Computed values

r²SCAN run on TlOF in Pnma, #62 finished: D_calc = 10.63 g/cm^3, cohesive energy Ec = 3.32 eV/atom; vs observed: TlOF (cubic, I213): density = 9.9 g/cm³
r²SCAN run on HfPb2O4 in P2_1/c, #14 finished: D_calc = 8.54 g/cm^3, energy relative to competing phases = 55 meV per atom, cohesive energy Ec = 5.62 eV/atom